Calculations on N on O's site in K2Pb(SO4)2 (space group R-3m) (site 6c at 0 0 0.33) with r2SCAN with HSE06 band edges yield a N$_{unpaired}$ (q = +2) of 1, a N$_{unpaired}$ (q = +1) of 0.00, a N$_{unpaired}$ (q = 0) of 1 and a N$_{unpaired}$ (q = -1) of 0.00.
With r2SCAN with HSE06 band edges, we obtain for interstitial W in low-temperature WLa$_2$O$_6$ (remark: further charges may be stable) a N$_{unpaired}$ (q = +6) of 0.00, a N$_{unpaired}$ (q = +5) of 1, a N$_{unpaired}$ (q = +3) of 1, a N$_{unpaired}$ (q = +2) of 2, a N$_{unpaired}$ (q = +1) of 1 and a N$_{unpaired}$ (q = 0) of 0.00.
Calculations on Cu on the Mg site in stannite copper magnesium tin sulfide with r2SCAN with HSE06 band edges yield a N$_{unpaired}$ (q = +1) of 2 and a N$_{unpaired}$ (q = -1) of 0.00.
With r2SCAN with HSE06 band edges, we obtain for Zn on In's site in InPS4 (space group I-4) a N$_{unpaired}$ (q = +1) of 0.00, a N$_{unpaired}$ (q = 0) of 1 and a N$_{unpaired}$ (q = -1) of 0.00.